Calculated properties

Q: What does r2SCAN meta-GGA give for Ti2TaAl (space group Cmcm, no. 63)?
A: The reflectivity (450 nm) is 51 %, the reflectivity (550 nm) is 53 %, the reflectivity (633 nm) is 54 % and the reflectivity (650 nm) is 54 %.

Q: What does r2SCAN meta-GGA give for LaNiGa3 (space group Cmmm, no. 65)?
A: The formation energy from the elements is -0.48 eV atom⁻¹.

Q: What does r²SCAN+rVV10 give for CsTlPb2Sb2 (space group P-3m1)?
A: The first-neighbor distance r(Pb–Sb) is 3.02 angstrom, the first-neighbor distance r(Tl–Pb) is 3.51 angstrom and the first-neighbor distance r(Cs–Tl) is 3.98 angstrom.

Task: estimate the r2SCAN meta-GGA result for LaNi2ZnAl4 (space group Immm).
Answer: L* value 77, CIELAB a* -2, b* (CIELAB color) -2 and chroma (C*_ab) 2